Ti3C2 (R3m); r²SCAN; cell volume (hexagonal axes, Z = 3) 182.0 Å³
Y3Ni6Si2 (Im-3m); r²SCAN; unit cell volume 665.3 Å³; number of atoms in the cell 44
La5Ag (P4/mmm); HSE12s; cell volume V 215.5 Å³; number of atoms in the cell 6
Ac2PH2Br (P-3m1); TM; unit cell volume (6 atoms) 131.0 Å³
HfZr3Zn2In5 (Pm); r²SCAN; unit-cell volume (Z = 1) 228.1 Å³; volume per atom 20.73 Å³
CsPS3 (Immm); r²SCAN; unit cell volume (20 atoms) 629.5 Å³; volume per atom 31.48 Å³
Sr3Ir4Sb4 (I-43m); PBE; cell volume (22 atoms) 551.8 Å³
Si3C2Ge (Cm); PBEsol; unit-cell volume 331.9 Å³; number of formula units Z 4
LaCoAl4 (Cmcm); r²SCAN; conventional cell volume 440.4 Å³; number of formula units Z 4
AgIn31P31I (R3m); r2SCAN+rVV10; unit-cell volume (hexagonal axes, Z = 3) 4942 Å³
RuSb4 (C2221); LDA; unit-cell volume (20 atoms) 489.3 Å³; volume per atom 24.47 Å³
Na3NdTm2Te6 (C2/m); r2SCAN+rVV10; unit cell volume 747.1 Å³; number of formula units Z 2
Cl (Cmce); vdW-DF-cx; volume of the unit cell (8 atoms) 197.6 Å³
HfVTi2O8 (P422); PET-OMat-S (machine-learned potential); unit cell volume 121.3 Å³; number of formula units Z 1
Li2MgGeTe4 (I-4); r²SCAN; unit-cell volume (Z = 2) 504.5 Å³; volume per atom 31.53 Å³
KNa3F4 (Pm-3m); PBEsol; conventional cell volume 115.8 Å³; number of formula units Z 1
MoPd8 (I4/mmm); PET-OMat-S (machine-learned potential); unit cell volume (Z = 2) 273.4 Å³
HfSi2O6 (C2/c); r²SCAN; unit-cell volume 456.1 Å³; number of formula units Z 4
RbLaS2 (R-3m); PBEsol; unit-cell volume (hexagonal axes) 356.8 Å³; number of atoms in the cell 12; volume per atom 29.73 Å³
Hf3TiZn4 (Im-3m); PBEsol; cell volume 267.9 Å³; number of atoms in the cell 16
PtNiSi (F-43m); PBEsol; cell volume V (12 atoms) 170.4 Å³
Cu9Al4 (P-43m); r²SCAN; unit cell volume (52 atoms) 641.2 Å³
thortveitite-type In2Ge2O7 (C2/m); PBEsol; cell volume 286.2 Å³; number of atoms in the cell 22
BN (P-6m2); rev-vdW-DF2; volume of the conventional unit cell 35.65 Å³; number of atoms in the cell 4
YCoIn5 (P4/mmm); PET-OMat-S (machine-learned potential); unit-cell volume 158.3 Å³; number of formula units Z 1; volume per atom 22.61 Å³
Ga5N2As3 (I-4m2); PET-MAD-S 1.6 (machine-learned potential); conventional cell volume 352.9 Å³; number of formula units Z 2
CuPt-ordered Ga2PAs (R3m); PBE; cell volume (hexagonal axes) 267.0 Å³; number of formula units Z 3
Ca4C3 (Pc); r²SCAN; unit cell volume 936.6 Å³; number of formula units Z 6
Ir8Ga (I4/mmm); PBEsol; unit cell volume (Z = 2) 254.5 Å³; volume per atom 14.14 Å³
HfSi2N4 (I-42d); RPBE; volume of the conventional unit cell (28 atoms) 302.2 Å³
CaLaAlO4 (I4mm); r²SCAN; cell volume V 168.8 Å³; number of formula units Z 2; volume per atom 12.06 Å³
Cd3S2Te (Cc); MACE-MPA-0+D3(BJ) (machine-learned potential); unit-cell volume (24 atoms) 674.4 Å³